Formula  Space group  Method  Result
monoclinic Pd₈SbP₂  C2/m, #12  PET-OMat-S (machine-learned potential)  unit cell volume 345.8 Å³; number of atoms in the cell 22
SrBiO2I  Cmcm  rev-vdW-DF2  volume of the conventional unit cell 460.4 Å³; number of atoms in the cell 20
rhombohedral Zn₂Ga₂O₅  R3m, #160  r²SCAN  unit cell volume (hexagonal axes, Z = 3) 293.9 Å³; volume per atom 10.88 Å³
monoclinic Sr₂TmBiO₆  P2₁/c, #14  r²SCANh  unit-cell volume (Z = 2) 288.2 Å³
hexagonal BaAgP  P6₃/mmc, #194  GGA-PBEsol  unit-cell volume (Z = 2) 150.2 Å³; volume per atom 25.04 Å³
rhombohedral In₄TeSeS₂  R3m, #160  vdW-DF3-opt2  volume of the unit cell (hexagonal axes) 707.4 Å³; number of formula units Z 3
PbF2  Fm-3m  r²SCAN  cell volume V 207.6 Å³; number of formula units Z 4; volume per atom 17.30 Å³
tetragonal TmNi₂Ge₂  I4/mmm, #139  r²SCAN  unit cell volume (Z = 2) 155.2 Å³; volume per atom 15.52 Å³
tetragonal CaYPd₅Si₂  P4/mmm, #123  r²SCAN  unit-cell volume 153.8 Å³; number of formula units Z 1
GaGeBr  Cmcm  HSEsol  cell volume 327.2 Å³; number of atoms in the cell 12; volume per atom 27.27 Å³
monoclinic Al₂Si₂O₇  C2/m, #12  HSE  volume of the conventional unit cell 214.0 Å³; number of atoms in the cell 22; volume per atom 9.728 Å³
trigonal HfZrN  P3m1, #156  PET-OMat-S (machine-learned potential)  unit-cell volume 47.96 Å³; number of atoms in the cell 3; volume per atom 15.99 Å³
hexagonal TiNiGe  P6̄2m, #189  LDA  unit-cell volume (9 atoms) 118.9 Å³
hexagonal ScRu₆Ge₆  P6/mmm, #191  r²SCAN  volume of the conventional unit cell 200.8 Å³; number of atoms in the cell 13
Au5Cu2  C2/c  PET-OMAD-S (machine-learned potential)  cell volume 434.3 Å³; number of atoms in the cell 28
hexagonal ReCoB  P6̄2m, #189  r²SCAN  unit-cell volume 89.37 Å³; number of formula units Z 3
NaCl-type indium(II) telluride  -  TM  unit cell volume (8 atoms) 232.5 Å³
RbMg4As2P  P4/mmm  r²SCAN+rVV10  conventional cell volume 199.8 Å³; number of atoms in the cell 8
tetragonal CdZn₂S₂Se  I4̄m2, #119  GGA-PBEsol  unit-cell volume 263.6 Å³; number of formula units Z 2
tetragonal Mg₂Rh₄GaGe  P4/mmm, #123  r²SCAN  cell volume V 110.6 Å³; number of formula units Z 1
B2 VRu  -  revTPSS  unit cell volume (Z = 1) 26.44 Å³; volume per atom 13.22 Å³
HfV2H4  I41/a  GGA-PBE  unit-cell volume (Z = 4) 229.7 Å³
hexagonal cadmium(II) selenide  -  r²SCAN  cell volume 115.7 Å³; number of atoms in the cell 4; volume per atom 28.93 Å³
rhombohedral ordered ScSe₀.₅S₀.₅  R3̄m, #166  r²SCAN  volume of the unit cell (hexagonal axes, 12 atoms) 228.1 Å³